First-principles data

vdW-DF2 run on Zr2CN in P4mm finished: cell volume = 159.6 Å³, number of formula units Z = 3, volume per atom = 13.30 Å³
r2SCAN run on CdSc2 in P63/mmc finished: cell volume = 136.5 Å³, number of formula units Z = 2
PET-MAD-S 1.6 (machine-learned potential) run on Mo3Hf3C2N4 in P-3m1 finished: cell volume = 136.8 Å³, number of formula units Z = 1
r2SCAN run on NiMnSb2 in P-3m1 finished: cell volume (4 atoms) = 77.12 Å³
PBEsol run on CaBa3Se4 in Pm-3m finished: cell volume = 264.9 Å³, number of formula units Z = 1
PBEsol run on SnGeSi4O12 in C2 finished: cell volume = 489.4 Å³, number of atoms in the cell = 36
r²SCAN+rVV10 run on Ca5Li4C2 in I4/mmm finished: cell volume = 537.9 Å³, number of formula units Z = 2
PBEsol run on Sr2CoPd3Al4 in P-4m2 finished: cell volume (Z = 1) = 190.7 Å³
r²SCAN+rVV10 run on AlZn2AsSe2 in P3m1 finished: cell volume = 135.1 Å³, number of formula units Z = 1
r²SCAN-L run on CdMg2BeTe4 in Cm finished: cell volume = 493.5 Å³, number of formula units Z = 2
r2SCAN run on V9Ti2Re in Cmmm finished: cell volume = 333.8 Å³, number of atoms in the cell = 24, volume per atom = 13.91 Å³
PBEsol run on tantalum heminitride (Ta2N) in P-3m1 finished: cell volume (3 atoms) = 39.57 Å³